Simulation summary

DFT-HSE06 predicts that Si_{La}-O_{i} in hexagonal lanthanum(III) oxide (space group P-3m1, trigonal) (remark: shallow levels aren't counted) has a maximum stable charge of 3 e.